Calculated properties

Within r²SCAN with HSE06 band edges, a Sb substitutional on Sn (Sb_Sn) in zinc orthostannate (P4_122) (remark: further charges may be stable) is found to have a transition level ε(+/0) measured from the VBM of 3.23 eV and a transition level ε(+/0) measured down from the CBM of 0.03 eV.
Within DD-RSH-CAM, a missing N atom (v_N) in ordered Ga0.125Al0.875N (Cm) (site 4b at 0.15 0.25 0.17) is found to have a transition level ε(3+/2+) measured from the VBM of 1.32 eV, a transition level ε(3+/2+) measured down from the CBM of 4.73 eV, a transition level ε(2+/+) measured from the VBM of 1.37 eV, a transition level ε(2+/+) measured down from the CBM of 4.68 eV, a transition level ε(+/0) measured from the VBM of 4.65 eV and a transition level ε(+/0) measured down from the CBM of 1.40 eV.
A F antisite on the S site (F_S) in SrBiS2F (P4/nmm) (site 2c at 0.25 0.25 0.81) was studied in r²SCAN+rVV10 with HSE06 band edges (remark: further charges may be stable; By its imaginary polar vibration the perfect crystal would distort at 0 K, and these numbers are for the undistorted form), where its transition level ε(+/0) measured from the VBM equals 1.22 eV and its transition level ε(+/0) measured down from the CBM equals 0.00 eV.
Within HSE06, a H–Cu defect pair (H_i–Cu_Ga) in gallium arsenide is found to have a transition level ε(0/-) measured from the VBM of 0.15 eV and a transition level ε(0/-) measured down from the CBM of 1.20 eV.
In on Al's site in amorphous HfAl2O5 (mean over sites) was studied in r²SCAN (remark: the same calculation in HSE06 failed its lab check; a learned potential made the glass), where its transition level ε(+/0) measured from the VBM equals 0.20 eV, its transition level ε(0/-) measured from the VBM equals 4.17 eV, its transition level ε(-/2-) measured from the VBM equals 3.18 eV and its transition level ε(0/2-) measured from the VBM equals 3.67 eV.
O vacancy in InGa3O6 (Cm) (site 2a at 0.31 0 0.41) was studied in DD-RSH-CAM (remark: further charges may be stable; The perfect crystal gains by a distortion that a defect or a carrier set off in another calculation, so it is probably unstable at 0 K, and these numbers are for the undistorted form), where its transition level ε(2+/0) measured from the VBM equals 4.00 eV and its transition level ε(2+/0) measured down from the CBM equals 0.67 eV.
A missing O atom (v_O) in BaIn2O4 (P2_1/m) (site 2e at 0.64 0.25 0.07) was studied in HSE06 (remark: further charges may be stable), where its transition level ε(2+/+) measured from the VBM equals 2.72 eV, its transition level ε(2+/+) measured down from the CBM equals 0.99 eV, its transition level ε(+/0) measured from the VBM equals 2.84 eV and its transition level ε(+/0) measured down from the CBM equals 0.86 eV.
Within HSE06, a Sn antisite on the Lu site (Sn_Lu) in lutetium stannate (Fd-3m) is found to have a transition level ε(+/-) measured from the VBM of 2.92 eV and a transition level ε(+/-) measured down from the CBM of 1.50 eV.